Calculated properties

HSE gives tetragonal platinum monosulfide ((001) plane strained biaxially by -1%) a calculated band gap E$_{g}$ of 1.58 eV. In the lab, unstrained PtS (P42/mmc) shows an optical gap of 0.8 eV (298 K).